[r²SCAN] AgCu3O2 in R-3m, (02-21) surface, ending in O over AgCu3: out-of-plane displacement of outer oxygen atoms (positive away from the slab centre) = 0.03 angstrom
[r²SCAN] Nb₂La₅O₁₂ in #12, (100) surface plane, 2 La termination above 4 O (remark: The ionisation energy lies outside the usual range, so it may be wrong): out-of-plane displacement of outer lanthanum atoms (positive away from the slab centre) = -0.24 angstrom